Calculated properties

Formula  Space group  Functional  Remark  Result
Y₂B₃C  No. 44  r²SCAN-L  -  volume of the conventional unit cell 135.7 Å³; number of atoms in the cell 12
Cu₃ScSe₃  No. 162  r²SCAN  -  volume of the conventional unit cell (14 atoms) 257.9 Å³
In3GaAs3Bi  Cm  GGA-PBEsol  -  volume of the conventional unit cell (Z = 2) 464.5 Å³
cubic BaZrO₃  -  r²SCAN+D3(BJ)-ATM  -  volume of the conventional unit cell 73.91 Å³; number of atoms in the cell 5
Na₃Ag₃Bi₂  No. 166  r²SCAN  -  volume of the conventional unit cell (hexagonal axes) 637.9 Å³; number of formula units Z 3; volume per atom 26.58 Å³
ordered Mg₀.₄Cd₀.₆Te  No. 119  r²SCAN  -  volume of the conventional unit cell (20 atoms) 692.6 Å³
HgTe  F-43m  r²SCAN  -  volume of the conventional unit cell 284.1 Å³; number of atoms in the cell 8
C15 HfZn2  Fd-3m  vdW-DF2  -  volume of the conventional unit cell 424.8 Å³; number of atoms in the cell 24
Zr4TaC5  I4/mmm  GGA-PBEsol  -  volume of the conventional unit cell (Z = 2) 246.3 Å³; volume per atom 12.32 Å³
Cs2BaW2O8  C2/c  r²SCAN  -  volume of the conventional unit cell 1044 Å³; number of formula units Z 4
A15 Mo₃Pt  No. 223  GGA-PBE  -  volume of the conventional unit cell (8 atoms) 125.8 Å³; volume per atom 15.72 Å³
Fe₃Ni₄Ga  No. 69  GGA-PBEsol  -  volume of the conventional unit cell 351.9 Å³; number of atoms in the cell 32
V2O5  I4/m  r²SCAN  -  volume of the conventional unit cell (112 atoms) 1896 Å³
MoTiSTe₃  No. 156  PBE+D3(BJ)  -  volume of the conventional unit cell 137.7 Å³; number of atoms in the cell 6
BeHgS2  P-4m2  PET-MAD-S 1.6+D3(BJ) (machine-learned potential)  -  volume of the conventional unit cell 76.76 Å³; number of formula units Z 1
TiTaRu₂  No. 123  GGA-PBEsol  -  volume of the conventional unit cell 59.08 Å³; number of formula units Z 1
TiNb4VN6  Pmm2  r²SCAN  -  volume of the conventional unit cell 122.9 Å³; number of formula units Z 1; volume per atom 10.24 Å³
Hf₄ZnSnO₂  No. 187  r²SCAN  doubtful: it relaxed to a cell whose proportions differ from the given one's by over 8%  volume of the conventional unit cell (8 atoms) 127.5 Å³
HfTaCu₂  No. 187  PET-OMAD-S (machine-learned potential)  -  volume of the conventional unit cell (4 atoms) 63.25 Å³
SrPtZn₆  No. 123  r²SCAN  -  volume of the conventional unit cell (8 atoms) 151.1 Å³; volume per atom 18.89 Å³
NdIr₄B₄  No. 86  GGA-PBE  -  volume of the conventional unit cell 235.8 Å³; number of formula units Z 2
BaIrRhB2  F222  r²SCAN  -  volume of the conventional unit cell 352.2 Å³; number of formula units Z 4
BiFe3O6  P63/mcm  r²SCAN+U+rVV10  -  volume of the conventional unit cell 251.6 Å³; number of formula units Z 2
In₂WO₆  No. 150  r²SCAN  -  volume of the conventional unit cell (Z = 3) 331.3 Å³; volume per atom 12.27 Å³